tetragonal B₅PAs₂Sb₂ (space group #119) by PET-OMAD-S (machine-learned potential) → volume of the unit cell (20 atoms) 294.4 Å³, volume per atom 14.72 Å³
rhombohedral Zr₇C₂ (space group #160) by r²SCAN → volume of the unit cell (hexagonal axes, 216 atoms) 4212 Å³, volume per atom 19.50 Å³
orthorhombic Sc₂Mg (space group #63) by GGA-PBEsol → volume of the unit cell (Z = 4) 275.9 Å³
triclinic CdZnSi₂SbP₃ (space group #1) by r²SCAN → volume of the unit cell 176.1 Å³, number of formula units Z 1, volume per atom 22.01 Å³
tetragonal TaAg₂Al₂Ge (space group #139) by GGA-PBEsol → volume of the unit cell (24 atoms) 397.1 Å³
monoclinic HfTiSe₄ (space group #11) by GGA-PBE → volume of the unit cell 267.5 Å³, number of formula units Z 2, volume per atom 22.29 Å³
rhombohedral Sn₃PbO₆ (space group #146) by r²SCAN → volume of the unit cell (hexagonal axes, Z = 3) 551.6 Å³
ThSi2-type BaGe₂ by HSEsol → volume of the unit cell 324.4 Å³, number of atoms in the cell 12
NbS₃-I (space group #2) by r²SCAN → volume of the unit cell (Z = 4) 320.2 Å³, volume per atom 20.01 Å³
cubic LiPt₂Ga (space group #225) by GGA-PBE → volume of the unit cell (16 atoms) 222.4 Å³
monoclinic IrAuS₄ (space group #10) by PBE0 → volume of the unit cell 113.0 Å³, number of formula units Z 1, volume per atom 18.83 Å³
HfTiN (space group Cmmm) by optB88-vdW → volume of the unit cell 167.6 Å³, number of atoms in the cell 12
trigonal Cs₂RbI₃ (space group #164) by GGA-PBEsol → volume of the unit cell (Z = 1) 320.1 Å³
Sn4Ge3Si3 (space group Imm2) by GGA-PBE → volume of the unit cell (20 atoms) 549.3 Å³, volume per atom 27.46 Å³
Zn2Sn2As3P (space group C2) by vdW-DF-cx → volume of the unit cell 405.2 Å³, number of atoms in the cell 16, volume per atom 25.33 Å³
tetragonal GeNb₂GaSb₂ (space group #115) by rev-vdW-DF2 → volume of the unit cell (6 atoms) 118.5 Å³